DFT results

We ran r²SCAN on Mn2Pd7Au2 (Imm2) and found that its Mn 3d PDOS at EF (states/eV/Mn atom) is 0.12, its Pd 4d PDOS at EF (states/eV/Pd atom) is 0.28 and its Au 5d PDOS at EF (states/eV/Au atom) is 0.10. When Al on Si's site next to Y on Zr's site in ZrSiO4 (I41/amd) is calculated with HSE, the complex binding energy (> 0 is attractive) for Al_{Si} (q = 0) + Y_{Zr} (q = 0) → (Al_{Si}–Y_{Zr}) (q = 0) is 0.24 eV, the complex binding energy (> 0 is attractive) for Al_{Si} (q = 0) + Y_{Zr} (q = -1) → (Al_{Si}–Y_{Zr}) (q = -1) is 0.11 eV and the complex binding energy (> 0 is attractive) for Al_{Si} (q = -1) + Y_{Zr} (q = -1) → (Al_{Si}–Y_{Zr}) (q = -2) is -0.43 eV.